First-principles data

- tetragonal As1 Ge5 Y8 (#82): DFT (r2SCAN) density of states at the Fermi level 0.73 per eV per atom